## WMoNiRu in #47
DFT-r2SCAN results
nearest neighbours (Ni–Ru): 2.69 Å
nearest neighbours (W–Mo): 2.69 Å

## Ag3CuS2 in R-3m
r²SCAN+rVV10 results
mean electron effective mass: 0.41 electron masses

## Na₃Ag₃HgF₈ in #166
DFT-r2SCAN results
formation energy: -1.93 eV per atom

## LaTeF in P4/nmm
DFT-PBEsol results
volume: 22.7 Å³ per atom